Computed values

ordered Hg0.25Cd0.75Te (space group I-42m, tetragonal), holes / r2SCAN + SOC (remark: The undoped crystal's own electrons and holes change the coefficient by 10 μV/K or more up to 10¹⁸ per cm³ at 600 K and up to 10¹⁹ at 900 K, and the second set's often at heavier doping and lower temperature too. Those values hang on the gap, and on giving electrons and holes the same relaxation time. r2SCAN usually makes a gap too narrow. HSE06 gives these bands a gap of 0.87 eV) / peak τ-scaled power factor σS²/τ at 300 K: 5.4 ×10¹⁰ W/(m K² s) / peak τ-scaled power factor σS²/τ at 600 K: 15 ×10¹⁰ W/(m K² s) / peak τ-scaled power factor σS²/τ at 900 K: 30 ×10¹⁰ W/(m K² s)
anatase HfO2 (space group I41/amd), electrons / r2SCAN + SOC / peak τ-scaled power factor σS²/τ at 300 K: 4.4 ×10¹⁰ W/(m K² s) / peak τ-scaled power factor σS²/τ at 600 K: 12 ×10¹⁰ W/(m K² s) / peak τ-scaled power factor σS²/τ at 900 K: 21 ×10¹⁰ W/(m K² s)
CdBeTe2 (space group Pmn21, orthorhombic), holes / r2SCAN + SOC / peak relaxation-time-normalized power factor at 300 K with S at least 100 μV K⁻¹ in absolute value: 5.0 ×10¹⁰ W/(m K² s)
DyMgIn (space group P-62m), electrons / r2SCAN + SOC (remark: The undoped crystal's own electrons and holes change the coefficient by 10 μV/K or more up to 10²¹ per cm³ at 300 K, up to 10²¹ at 600 K and up to 10²¹ at 900 K, and the second set's often at heavier doping and lower temperature too. Those values hang on the overlap, and on giving electrons and holes the same relaxation time. r2SCAN can close a real gap. In the DFT code and without spin-orbit coupling, HSE06 gives these bands no gap) / peak τ-scaled power factor σS²/τ at 300 K: 2.1 ×10¹⁰ W/(m K² s) / peak τ-scaled power factor σS²/τ at 600 K: 8.2 ×10¹⁰ W/(m K² s) / peak τ-scaled power factor σS²/τ at 900 K: 14 ×10¹⁰ W/(m K² s)
Mg2Al2Se5 (space group P-3m1), electrons / HSE06 + SOC / peak relaxation-time-normalized power factor at 300 K with S at least 100 μV K⁻¹ in absolute value: 2.0 ×10¹⁰ W/(m K² s)
Al2(CN2)3 (space group R-3c, rhombohedral), conduction electrons / r2SCAN + SOC / peak τ-scaled power factor σS²/τ at 300 K: 4.3 ×10¹⁰ W/(m K² s) / peak τ-scaled power factor σS²/τ at 600 K: 12 ×10¹⁰ W/(m K² s) / peak τ-scaled power factor σS²/τ at 900 K: 24 ×10¹⁰ W/(m K² s)
SiTeS (space group P21/c), electrons / r2SCAN + SOC / peak τ-scaled power factor σS²/τ at 300 K: 16 ×10¹⁰ W/(m K² s) / peak τ-scaled power factor σS²/τ at 600 K: 34 ×10¹⁰ W/(m K² s) / peak τ-scaled power factor σS²/τ at 900 K: 52 ×10¹⁰ W/(m K² s)
SrYAuTe3 (space group P21/m), electrons / r2SCAN + SOC (remark: The undoped crystal's own electrons and holes change the coefficient by 10 μV/K or more up to 10¹⁸ per cm³ at 600 K and up to 10¹⁹ at 900 K, and the second set's often at heavier doping and lower temperature too. Those values hang on the gap, and on giving electrons and holes the same relaxation time. r2SCAN usually makes a gap too narrow. HSE06 gives these bands a gap of 0.79 eV) / peak τ-scaled power factor σS²/τ at 300 K: 3.5 ×10¹⁰ W/(m K² s) / peak τ-scaled power factor σS²/τ at 600 K: 10 ×10¹⁰ W/(m K² s) / peak τ-scaled power factor σS²/τ at 900 K: 18 ×10¹⁰ W/(m K² s)
In5SnSb3Te (space group P1, triclinic), conduction electrons / HSE06 + SOC / peak τ-scaled power factor σS²/τ at 300 K: 0.51 ×10¹⁰ W/(m K² s) / peak τ-scaled power factor σS²/τ at 600 K: 1.9 ×10¹⁰ W/(m K² s) / peak τ-scaled power factor σS²/τ at 900 K: 7.0 ×10¹⁰ W/(m K² s)
Zn4Si2O7(OH)2·H2O (space group Imm2, orthorhombic), holes / r2SCAN + SOC / peak τ-scaled power factor σS²/τ at 300 K: 12 ×10¹⁰ W/(m K² s) / peak τ-scaled power factor σS²/τ at 600 K: 16 ×10¹⁰ W/(m K² s) / peak τ-scaled power factor σS²/τ at 900 K: 16 ×10¹⁰ W/(m K² s)
LN-type ZnSnO3, conduction electrons / HSE06 + SOC / peak τ-scaled power factor σS²/τ at 300 K: 2.0 ×10¹⁰ W/(m K² s) / peak τ-scaled power factor σS²/τ at 600 K: 5.6 ×10¹⁰ W/(m K² s) / peak τ-scaled power factor σS²/τ at 900 K: 10 ×10¹⁰ W/(m K² s)
BaY6Si3B6O24F2 (space group P3m1, trigonal), holes / HSE06 + SOC (remark: The holes are so heavy that they may hop rather than move in bands, which the calculation assumes) / peak τ-scaled power factor σS²/τ at 300 K: 8.5 ×10¹⁰ W/(m K² s)
NbIrS4 (space group Pmn21, orthorhombic), conduction electrons / r2SCAN + SOC (remark: The undoped crystal's own electrons and holes change the coefficient by 10 μV/K or more up to 10¹⁸ per cm³ at 300 K, up to 10¹⁹ at 600 K and up to 10²⁰ at 900 K, and the second set's often at heavier doping and lower temperature too. Those values hang on the gap, and on giving electrons and holes the same relaxation time. r2SCAN usually makes a gap too narrow. HSE06 gives these bands a gap of 0.85 eV) / peak τ-scaled power factor σS²/τ at 300 K: 13 ×10¹⁰ W/(m K² s) / peak τ-scaled power factor σS²/τ at 600 K: 27 ×10¹⁰ W/(m K² s) / peak τ-scaled power factor σS²/τ at 900 K: 38 ×10¹⁰ W/(m K² s)
SmMgTl (space group P-62m, hexagonal), holes / r2SCAN + SOC (remark: The undoped crystal's own electrons and holes change the coefficient by 10 μV/K or more up to 10²⁰ per cm³ at 300 K, up to 10²⁰ at 600 K and up to 10²¹ at 900 K, and the second set's often at heavier doping and lower temperature too. Those values, of which some even have their sign reversed, hang on the overlap, and on giving electrons and holes the same relaxation time. r2SCAN can close a real gap. In the DFT code and without spin-orbit coupling, HSE06 gives these bands no gap) / peak τ-scaled power factor σS²/τ at 300 K: 5.2 ×10¹⁰ W/(m K² s) / peak τ-scaled power factor σS²/τ at 600 K: 11 ×10¹⁰ W/(m K² s) / peak τ-scaled power factor σS²/τ at 900 K: 14 ×10¹⁰ W/(m K² s)
Sr2Bi2O2Se3 (space group C2/m, monoclinic), conduction electrons / HSE06 + SOC / peak τ-scaled power factor σS²/τ at 300 K: 15 ×10¹⁰ W/(m K² s) / peak τ-scaled power factor σS²/τ at 600 K: 27 ×10¹⁰ W/(m K² s) / peak τ-scaled power factor σS²/τ at 900 K: 38 ×10¹⁰ W/(m K² s)
CdZnTe2 (space group P3m1), holes / r2SCAN + SOC / peak relaxation-time-normalized power factor at 300 K with S at least 100 μV K⁻¹ in absolute value: 2.7 ×10¹⁰ W/(m K² s)